Simulation summary

Calculations on SrCaLa2Co in P4/mmm with r2SCAN meta-GGA yield an Im ε_inter at ħω = 0.5 eV of 64, an Im ε_inter at ħω = 0.75 eV of 37, an Im ε_inter at ħω = 1 eV of 34, an Im ε_inter at ħω = 1.25 eV of 27, an Im ε_inter at ħω = 1.5 eV of 18 and an Im ε_inter at ħω = 2 eV of 15.